{"compound": "(112) orthorhombic CaGa4Ni surface", "space_group": "Cmcm", "method": "r²SCAN", "adsorption energy of whole H2 in r2SCAN [eV]": -0.40}